Computed values

| formula | space group | case | theory | remark | barrier to splitting gaseous CO2 in r2SCAN [eV] |
|---|---|---|---|---|---|
| zinc blende gallium antimonide | F-43m, cubic | (110) slab | r²SCAN | on (110), next to Ga | 1.953 |